formula, symmetry, case, method, relative DMFT spectral weight of the magnetic ions at the poorer gap edge (taken as 0 for no gap or a gap set by a wide band) [%], electronic heat capacity coefficient by DMFT [mJ/(mol K²)]
NaTi6H2Cl14, P-3m1, "double counting: following, kelvin: 600", PBEsol+DMFT at 600 K, 0.0, 168
cubic perovskite BaRuO3, Pm-3m, "double counting: following, kelvin: 600", PBEsol+DMFT at 600 K, 0.0, 37.0
YRu2O6, P-31m, "double counting: following, kelvin: 600", PBEsol+DMFT at 600 K, 0.0, 139.5
BaCo4S4, Cmmm, "double counting: fixed, kelvin: 600", PBEsol+DMFT at 600 K with a fixed double counting, 0.0, 151.2